Computed values

Within HSE06, calcium metaantimonate (CaSb2O6) (space group Pbcn) is found to have a Young's modulus calculated with HSE06 of 143 GPa, a shear modulus of 55.1 GPa and a bulk modulus K at the HSE06 level of 119 GPa.